First-principles data

Compound & Space group & Functional & Energy separation ΔE to the next valence band [eV] \\
\hline
triclinic C$_{12}$H$_{20}$N$_{10}$O$_6$Zn & P$\bar{1}$, triclinic & r2SCAN+rVV10 & 0.06 \\
monoclinic Na$_2$ErYTe$_4$ & P2/m, monoclinic & r2SCAN+rVV10 & 0.00 \\
orthorhombic KCa$_4$(BO$_3$)$_3$ & Ama2, orthorhombic & DFT-r2SCAN & 0.03 \\
K2AgIrCl6 & R-3 & r2SCAN+rVV10 & 0.07 \\
cubic Cs$_4$SrCd$_3$F$_{12}$ & Im$\bar{3}$m, cubic & DFT-r2SCAN & 0.38 \\
monoclinic K$_2$CeUN$_4$ & P2/m, monoclinic & DFT-r2SCAN & 0.40 \\
triclinic C$_{18}$H$_{10}$O$_4$ & P$\bar{1}$, triclinic & r2SCAN+rVV10 & 1.54 \\
Ca2YPaN4 & P2/m & DFT-r2SCAN & 0.17 \\
triclinic Bi$_4$V$_2$O$_{11}$ & P1, triclinic & r2SCAN+rVV10 & 0.19 \\
PdZrTe2 & P3m1 & r2SCAN+rVV10 & 0.51 \\
monoclinic KAgZnCl$_4$ & P2$_1$/m, monoclinic & r2SCAN+rVV10 & 0.00 \\
orthorhombic CsBCl$_3$ & Pnnm, orthorhombic & r2SCAN+rVV10 & 0.00 \\
monoclinic Rb$_3$Pm$_2$SmS$_6$ & C2/m, monoclinic & r2SCAN+rVV10 & 0.00 \\
monoclinic NaLiTeSe$_3$ & P2$_1$/m, monoclinic & r2SCAN+rVV10 & 0.08 \\
triclinic C$_{15}$H$_{15}$ClN$_4$O$_4$ & P$\bar{1}$, triclinic & r2SCAN+rVV10 & 0.00 \\
orthorhombic CsK$_2$MgBr$_5$ & Immm, orthorhombic & r2SCAN+rVV10 & 0.06 \\
wadeite (K$_2$ZrSi$_3$O$_9$) & - & DFT-r2SCAN & 0.00 \\
triclinic RbPdHBr$_6$ & P$\bar{1}$, triclinic & r2SCAN+rVV10 & 0.25 \\
cubic ZnBe$_3$Se$_4$ & P$\bar{4}$3m, cubic & DFT-r2SCAN & 0.00 \\
triclinic C$_{11}$H$_{11}$IN$_2$O$_2$ & P$\bar{1}$, triclinic & r2SCAN+rVV10 & 0.26 \\
orthorhombic Sr$_4$BiSbO & Cmcm, orthorhombic & r2SCAN+rVV10 & 0.00 \\
triclinic C$_{20}$H$_{36}$N$_2$O$_4$ & P$\bar{1}$, triclinic & r2SCAN+rVV10 & 0.01 \\
triclinic BaPd(IO$_3$)$_4$ & P1, triclinic & DFT-r2SCAN & 0.03 \\
monoclinic CaTiGe$_2$O$_7$ & C2, monoclinic & DFT-r2SCAN & 0.25 \\
orthorhombic YAlO$_3$ & Imma, orthorhombic & DFT-r2SCAN & 0.09 \\
orthorhombic La$_2$TeS$_2$ & Immm, orthorhombic & r2SCAN+rVV10 & 0.40 \\
RbHB2P2O9 & P21/c & DFT-r2SCAN & 0.00 \\
monoclinic BaPbSiS$_4$ & P2$_1$/m, monoclinic & r2SCAN+rVV10 & 0.01 \\
Li6TeS2 & I4/mmm & DFT-r2SCAN & 0.90 \\
orthorhombic RbGe$_2$Br$_5$ & Cmcm, orthorhombic & r2SCAN+rVV10 & 0.01 \\
orthorhombic C$_7$H$_7$N$_3$ & Pca2$_1$, orthorhombic & r2SCAN+rVV10 & 0.00 \\
LiTl(NO3)2 & C2/c & DFT-r2SCAN & 0.05 \\